{"formula": "La₆ScZn₅", "sg": "Cmmm", "xc": "DFT-r2SCAN", "principal EFG component Vzz at the Sc site [×10²¹ V/m²]": 1.11, "Sc-site field-gradient asymmetry parameter": 0.19, "magnitude of the Sc quadrupole coupling constant [MHz]": 5.91, "position of the highest-frequency peak in the scandium NQR spectrum [MHz]": 1.26}